At the r2SCAN level, CaY3Rh8 (R3m, No. 160) shows a closest Rh–Rh contact distance of 2.64 Å, a distance between the nearest yttrium and rhodium atoms of 3.07 Å and a distance between the nearest calcium and rhodium atoms of 3.11 Å.